r2SCAN + spin-orbit coupling predicts that holes in CuGa3As2Te2 (P-4m2) (remark: The undoped crystal's own electrons and holes change the coefficient by 10 μV/K or more up to 10¹⁹ per cm³ at 600 K and up to 10¹⁹ at 900 K, and the second set's often at heavier doping and lower temperature too. Those values, of which some even have their sign reversed, hang on the gap, and on giving electrons and holes the same relaxation time. r2SCAN usually makes a gap too narrow. HSE06 gives these bands a gap of 0.80 eV) has a highest power factor over relaxation time (with a coefficient of at least 100 microvolt per K, 300 K) of 6.8 ×10¹⁰ W/(m K² s) and a highest power factor over relaxation time (with a coefficient of at least 100 microvolt per K, 600 K) of 33 ×10¹⁰ W/(m K² s).
HSE06 + spin-orbit coupling predicts that holes in Sr4LaO(BO3)3 (Cm) has a highest power factor over relaxation time (300 K) of 8.3 ×10¹⁰ W/(m K² s), a highest power factor over relaxation time (600 K) of 8.9 ×10¹⁰ W/(m K² s) and a highest power factor over relaxation time (900 K) of 8.7 ×10¹⁰ W/(m K² s).
HSE06 + spin-orbit coupling gives p-type carriers in AgP3O8 (#12) (remark: The holes are so heavy that they may hop rather than move in bands, which the calculation assumes) a highest power factor over relaxation time (300 K) of 12 ×10¹⁰ W/(m K² s), a highest power factor over relaxation time (600 K) of 11 ×10¹⁰ W/(m K² s) and a highest power factor over relaxation time (900 K) of 8.7 ×10¹⁰ W/(m K² s).
HSE06 + spin-orbit coupling predicts that n-type conduction in Ag4Bi3InS8 (#166) has a highest power factor over relaxation time (300 K) of 1.8 ×10¹⁰ W/(m K² s), a highest power factor over relaxation time (600 K) of 4.6 ×10¹⁰ W/(m K² s) and a highest power factor over relaxation time (900 K) of 7.8 ×10¹⁰ W/(m K² s).
r2SCAN + spin-orbit coupling predicts that p-type carriers in In6WO12 (#148) (remark: The holes are so heavy that they may hop rather than move in bands, which the calculation assumes) has a highest power factor over relaxation time (300 K) of 9.7 ×10¹⁰ W/(m K² s), a highest power factor over relaxation time (600 K) of 13 ×10¹⁰ W/(m K² s) and a highest power factor over relaxation time (900 K) of 15 ×10¹⁰ W/(m K² s).
r2SCAN + spin-orbit coupling predicts that electrons in Hg3S2F2 (I213) has a highest power factor over relaxation time (300 K) of 2.4 ×10¹⁰ W/(m K² s), a highest power factor over relaxation time (600 K) of 6.6 ×10¹⁰ W/(m K² s) and a highest power factor over relaxation time (900 K) of 12 ×10¹⁰ W/(m K² s).
HSE06 + spin-orbit coupling gives n-type conduction in CuAl3P2Se2 (#115) a highest power factor over relaxation time (300 K) of 6.5 ×10¹⁰ W/(m K² s), a highest power factor over relaxation time (600 K) of 20 ×10¹⁰ W/(m K² s) and a highest power factor over relaxation time (900 K) of 36 ×10¹⁰ W/(m K² s).
HSE06 + spin-orbit coupling gives n-type conduction in PdSiSe3 (#12) a highest power factor over relaxation time (300 K) of 7.1 ×10¹⁰ W/(m K² s), a highest power factor over relaxation time (600 K) of 22 ×10¹⁰ W/(m K² s) and a highest power factor over relaxation time (900 K) of 38 ×10¹⁰ W/(m K² s).
r2SCAN + spin-orbit coupling gives p-type carriers in ZrRu3C (#221) (remark: The undoped crystal's own electrons and holes change the coefficient by 10 μV/K or more up to 10²¹ per cm³ at 300 K, up to 10²¹ at 600 K and up to 10²¹ at 900 K, and the second set's often at heavier doping and lower temperature too. Those values hang on the overlap, and on giving electrons and holes the same relaxation time. r2SCAN can close a real gap. HSE06 gives these bands no gap) a highest power factor over relaxation time (300 K) of 0.0069 ×10¹⁰ W/(m K² s), a highest power factor over relaxation time (600 K) of 0.035 ×10¹⁰ W/(m K² s) and a highest power factor over relaxation time (900 K) of 0.13 ×10¹⁰ W/(m K² s).
r2SCAN + spin-orbit coupling predicts that p-type carriers in La4N2Te2S (#12) (remark: The undoped crystal's own electrons and holes change the coefficient by 10 μV/K or more up to 10¹⁹ per cm³ at 900 K, and the second set's often at heavier doping and lower temperature too. Those values hang on the gap, and on giving electrons and holes the same relaxation time. r2SCAN usually makes a gap too narrow. HSE06 gives these bands a gap of 1.10 eV) has a highest power factor over relaxation time (with a coefficient of at least 100 microvolt per K, 300 K) of 5.1 ×10¹⁰ W/(m K² s).
HSE06 + spin-orbit coupling gives n-type conduction in BaNb2O3(AsO4)2 (#166) a highest power factor over relaxation time (300 K) of 18 ×10¹⁰ W/(m K² s), a highest power factor over relaxation time (600 K) of 43 ×10¹⁰ W/(m K² s) and a highest power factor over relaxation time (900 K) of 66 ×10¹⁰ W/(m K² s).
HSE06 + spin-orbit coupling predicts that n-type conduction in Cu2ZnSnSeS3 (#1) has a highest power factor over relaxation time (300 K) of 3.6 ×10¹⁰ W/(m K² s), a highest power factor over relaxation time (600 K) of 12 ×10¹⁰ W/(m K² s) and a highest power factor over relaxation time (900 K) of 22 ×10¹⁰ W/(m K² s).
HSE06 + spin-orbit coupling gives n-type conduction in Au2TeS (#8) a highest power factor over relaxation time (with a coefficient of at least 100 microvolt per K, 900 K) of 29 ×10¹⁰ W/(m K² s).
HSE06 + spin-orbit coupling gives p-type carriers in BaGe7P12 (#148) a highest power factor over relaxation time (300 K) of 12 ×10¹⁰ W/(m K² s), a highest power factor over relaxation time (600 K) of 30 ×10¹⁰ W/(m K² s) and a highest power factor over relaxation time (900 K) of 41 ×10¹⁰ W/(m K² s).
HSE06 + spin-orbit coupling predicts that electrons in SrZrO3 (Cmcm) has a highest power factor over relaxation time (300 K) of 9.1 ×10¹⁰ W/(m K² s), a highest power factor over relaxation time (600 K) of 32 ×10¹⁰ W/(m K² s) and a highest power factor over relaxation time (900 K) of 60 ×10¹⁰ W/(m K² s).
r2SCAN + spin-orbit coupling gives p-type carriers in RuBi4I2 (#87) (remark: The undoped crystal's own electrons and holes change the coefficient by 10 μV/K or more up to 10¹⁹ per cm³ at 600 K and up to 10²⁰ at 900 K, and the second set's often at heavier doping and lower temperature too. Those values, of which some even have their sign reversed, hang on the gap, and on giving electrons and holes the same relaxation time. r2SCAN usually makes a gap too narrow. HSE06 gives these bands a gap of 0.83 eV) a highest power factor over relaxation time (300 K) of 11 ×10¹⁰ W/(m K² s), a highest power factor over relaxation time (600 K) of 12 ×10¹⁰ W/(m K² s) and a highest power factor over relaxation time (900 K) of 14 ×10¹⁰ W/(m K² s).